Computed values

We ran DFT-HSE06 on monoclinic CaTe2O5 (P21/c, #14) and found that its magnetic moment per formula unit is 0.00 μB.

We ran SCAN on orthorhombic AlLuO3 (Pnma, #62) and found that its magnetic moment per formula unit is 0.00 μB.